Computed values

Crystal  Symmetry  Case  Method  Calculated electronic band gap [eV]
BaCdB2O5  C2  -  DFT-HSE06  4.54
ScSeCl  Pmmn  -  B1WC  2.39
CoMn2Y  F-43m  -  DFT-r2SCAN  0.00
Cr2Na2AsSe6  C2/m  -  DFT-HSE06  0.50
HfTlKF6  P-31c  -  DFT-HSE06  6.04
PbRb2GeI6  Fm-3m  -  DFT-HSE06  1.20
FeLi2GeO4  Pmn21  -  DFT-HSE06  2.77
lead diselenide (PbSe2)  I4/mcm  +0.75% biaxial strain parallel to (001)  revTPSS  0.00
RbAlO2  I-42d  (110) surface, 11.9 Å film  HSE12s  4.57
YScIn2N4  Pmm2  -  DFT-HSE06  2.48
Sr2BiFeO6  Fm-3m  -  DFT-HSE06  1.47
OsNaF6  R-3m  -  DFT-HSE06  3.54